When Zr2Ni2Sn [P42/mnm] is calculated with PBEsol, the volume of the unit cell is 332.9 Å³ and the number of formula units Z is 4.
We ran r2SCAN on monoclinic HgPbSnO2Cl2 [Cm, No. 8] and found that its volume of the unit cell is 307.8 Å³ and its number of formula units Z is 2.
When monoclinic VPS3 (vanadium phosphorus trisulfide) [C2/m, No. 12] is calculated with r2SCAN+rVV10, the volume of the unit cell is 385.6 Å³ and the number of formula units Z is 4.
We ran HISS on tetragonal NbTaZrSb [I4/mmm, No. 139] and found that its volume of the unit cell is 313.1 Å³ and its number of atoms in the cell is 16.
When hexagonal ordered In0.5Al0.5N [P-6m2, No. 187] is calculated with PET-OMAD-S (machine-learned potential), the volume of the unit cell (4 atoms) is 50.25 Å³ and the volume per atom is 12.56 Å³.
We ran r2SCAN+rVV10 on monoclinic CdSbO2Cl [P21/m, No. 11] and found that its volume of the unit cell (10 atoms) is 177.6 Å³.
We ran PBE on rorisite (CaFCl) [P4/nmm] and found that its volume of the unit cell is 104.9 Å³ and its number of formula units Z is 2.
We ran HSE06 on orthorhombic LaSe2 (lanthanum diselenide) [Immm, No. 71] and found that its volume of the unit cell is 355.6 Å³, its number of atoms in the cell is 12 and its volume per atom is 29.64 Å³.
We ran r2SCAN on tetragonal GaTi4Ge3Sb3Te [P4/nmm, No. 129] and found that its volume of the unit cell (24 atoms) is 455.3 Å³ and its volume per atom is 18.97 Å³.
We ran PBEsol on monoclinic Hf2Te [C2/m, No. 12] and found that its volume of the unit cell is 555.6 Å³ and its number of formula units Z is 8.
We ran PBE on hexagonal Be2La2I [P63/mmc, No. 194] and found that its volume of the unit cell (10 atoms) is 256.6 Å³.
We ran PBEsol on cubic ZnMgTl2H6 [Fm-3m, No. 225] and found that its volume of the unit cell is 474.9 Å³, its number of formula units Z is 4 and its volume per atom is 11.87 Å³.
When Hg2SeTe [Pmmn] is calculated with LDA, the volume of the unit cell is 196.3 Å³ and the number of formula units Z is 2.
We ran SevenNet-l3i5 (machine-learned potential) on cubic Au4PdU [F-43m, No. 216] and found that its volume of the unit cell (24 atoms) is 479.4 Å³.
When Co4SiGe3 [R3] is calculated with MACE-MPA-0 (machine-learned potential), the volume of the unit cell (hexagonal axes, 24 atoms) is 287.0 Å³.
We ran r2SCAN on cubic UAl3 (uranium trialuminide) [Pm-3m, No. 221] and found that its volume of the unit cell is 78.84 Å³ and its number of atoms in the cell is 4.